Calculated properties

Task: estimate the r²SCAN+U result for Fe1 O24 P6 U3 (space group No. 146).
Answer: per-atom electron population of the occupied Fe(3d) states 5.5, centre of gravity of the occupied Fe 3d states with respect to the top of the valence band -5.71 eV, per-atom electron population of the occupied U(6d) states 1.6, centre of gravity of the occupied U 6d states with respect to the top of the valence band -4.36 eV, per-atom electron population of the occupied U(5f) states 2.4 and centre of gravity of the occupied U 5f states with respect to the top of the valence band -1.53 eV

Task: estimate the r²SCAN+U result for Ni1 O9 P3 Tl1 (space group No. 146).
Answer: per-atom electron population of the occupied P(3p) states 1.1, centre of gravity of the occupied P 3p states with respect to the top of the valence band -5.94 eV, per-atom electron population of the occupied O(2p) states 5.0 and centre of gravity of the occupied O 2p states with respect to the top of the valence band -3.29 eV

Q: What does r²SCAN+U give for Cu1 O8 Se2 Sr1 (space group No. 2)?
A: The per-atom electron population of the occupied Cu(3d) states is 9.1, the centre of gravity of the occupied Cu 3d states with respect to the top of the valence band is -3.08 eV, the per-atom electron population of the occupied Se(4p) states is 1.4, the centre of gravity of the occupied Se 4p states with respect to the top of the valence band is -5.65 eV, the per-atom electron population of the occupied O(2p) states is 4.9 and the centre of gravity of the occupied O 2p states with respect to the top of the valence band is -2.59 eV.

Task: estimate the r²SCAN+rVV10 result for C8H7N9O8 (space group No. 2).
Answer: per-atom electron population of the occupied N(2p) states 2.5 and centre of gravity of the occupied N 2p states with respect to the top of the valence band -5.41 eV

Q: What does r2SCAN meta-GGA give for Sc2Sn3Bi (space group I41/amd)?
A: The per-atom electron population of the occupied Sc(3d) states is 1.9, the barycentre of the filled part of the Sc 3d band referenced to the Fermi energy is -1.67 eV, the per-atom electron population of the occupied Sn(5s) states is 1.5, the barycentre of the filled part of the Sn 5s band referenced to the Fermi energy is -7.23 eV, the per-atom electron population of the occupied Sn(5p) states is 2.8 and the barycentre of the filled part of the Sn 5p band referenced to the Fermi energy is -2.88 eV.

Q: What does r2SCAN meta-GGA give for Au4 Sc3 Zn2 (space group No. 12)?
A: The per-atom electron population of the occupied Sc(3d) states is 2.0, the barycentre of the filled part of the Sc 3d band referenced to the Fermi energy is -2.43 eV, the per-atom electron population of the occupied Au(5d) states is 9.6, the barycentre of the filled part of the Au 5d band referenced to the Fermi energy is -5.17 eV, the per-atom electron population of the occupied Zn(3d) states is 10 and the barycentre of the filled part of the Zn 3d band referenced to the Fermi energy is -7.60 eV.

Task: estimate the r2SCAN meta-GGA result for Fe2 Ge2 La3 N3 (space group No. 139).
Answer: per-atom electron population of the occupied Ge(4s) states 1.3, barycentre of the filled part of the Ge 4s band referenced to the Fermi energy -8.90 eV, per-atom electron population of the occupied Ge(4p) states 2.7, barycentre of the filled part of the Ge 4p band referenced to the Fermi energy -3.46 eV, per-atom electron population of the occupied N(2p) states 4.0 and barycentre of the filled part of the N 2p band referenced to the Fermi energy -2.88 eV

Q: What does r²SCAN+rVV10 give for C10H12Nd2O14 (space group No. 2)?
A: The per-atom electron population of the occupied O(2p) states is 4.7 and the centre of gravity of the occupied O 2p states with respect to the top of the valence band is -3.08 eV.

Q: What does r2SCAN meta-GGA give for Rh1 Ta4 W1 (space group No. 123)?
A: The per-atom electron population of the occupied Ta(5d) states is 3.9, the barycentre of the filled part of the Ta 5d band referenced to the Fermi energy is -2.45 eV, the per-atom electron population of the occupied W(5d) states is 5.0, the barycentre of the filled part of the W 5d band referenced to the Fermi energy is -2.18 eV, the per-atom electron population of the occupied Rh(4d) states is 8.2 and the barycentre of the filled part of the Rh 4d band referenced to the Fermi energy is -3.68 eV.

Task: estimate the r2SCAN meta-GGA result for Al1 In1 Sr1 Zn2 (space group No. 107).
Answer: per-atom electron population of the occupied Al(3p) states 3.1 and barycentre of the filled part of the Al 3p band referenced to the Fermi energy -2.36 eV

Q: What does r2SCAN meta-GGA give for Ag2 Pd3 S1 (space group No. 213)?
A: The per-atom electron population of the occupied Pd(4d) states is 9.3, the barycentre of the filled part of the Pd 4d band referenced to the Fermi energy is -3.03 eV, the per-atom electron population of the occupied Ag(4d) states is 9.9, the barycentre of the filled part of the Ag 4d band referenced to the Fermi energy is -4.45 eV, the per-atom electron population of the occupied S(3p) states is 4.4 and the barycentre of the filled part of the S 3p band referenced to the Fermi energy is -6.14 eV.

Task: estimate the r2SCAN meta-GGA result for Ba4 Cu11 S2 Te8 (space group No. 6).
Answer: per-atom electron population of the occupied Ba(5p) states 6.0, barycentre of the filled part of the Ba 5p band referenced to the Fermi energy -13.50 eV, per-atom electron population of the occupied Cu(3d) states 9.8, barycentre of the filled part of the Cu 3d band referenced to the Fermi energy -2.59 eV, per-atom electron population of the occupied Te(5s) states 1.8 and barycentre of the filled part of the Te 5s band referenced to the Fermi energy -11.55 eV

Task: estimate the r2SCAN meta-GGA result for B2 Gd1 Ir2 (space group No. 70).
Answer: per-atom electron population of the occupied Gd(5d) states 1.9, barycentre of the filled part of the Gd 5d band referenced to the Fermi energy -3.38 eV, per-atom electron population of the occupied Gd(4f) states 7.1, barycentre of the filled part of the Gd 4f band referenced to the Fermi energy -5.70 eV, per-atom electron population of the occupied Ir(5d) states 7.8 and barycentre of the filled part of the Ir 5d band referenced to the Fermi energy -4.17 eV

Q: What does r2SCAN meta-GGA give for TiNb(PO4)3 (space group R3c)?
A: The per-atom electron population of the occupied Ti(3d) states is 1.9, the centre of gravity of the occupied Ti 3d states with respect to the top of the valence band is -3.89 eV, the per-atom electron population of the occupied Nb(4d) states is 2.5, the centre of gravity of the occupied Nb 4d states with respect to the top of the valence band is -4.68 eV, the per-atom electron population of the occupied P(3p) states is 1.0 and the centre of gravity of the occupied P 3p states with respect to the top of the valence band is -5.22 eV.

Q: What does r²SCAN+rVV10 give for I6 In5 K1 (space group No. 12)?
A: The per-atom electron population of the occupied K(3p) states is 6.0, the centre of gravity of the occupied K 3p states with respect to the top of the valence band is -14.05 eV, the per-atom electron population of the occupied In(5s) states is 1.9, the centre of gravity of the occupied In 5s states with respect to the top of the valence band is -3.25 eV, the per-atom electron population of the occupied In(5p) states is 1.0 and the per-atom electron population of the occupied I(5p) states is 5.3.

Q: What does r2SCAN meta-GGA give for Ca1 F6 Te1 (space group No. 12)?
A: The per-atom electron population of the occupied Te(5s) states is 1.8, the centre of gravity of the occupied Te 5s states with respect to the top of the valence band is -7.62 eV, the per-atom electron population of the occupied Te(5p) states is 1.3, the centre of gravity of the occupied Te 5p states with respect to the top of the valence band is -6.03 eV, the per-atom electron population of the occupied F(2p) states is 5.7 and the centre of gravity of the occupied F 2p states with respect to the top of the valence band is -3.66 eV.